{"compound": "MgCd3STe3", "space_group": "R3m", "method": "PBEsol+U", "unit cell volume (hexagonal axes, 24 atoms) [Å³]": 757.0, "volume per atom [Å³]": 31.54}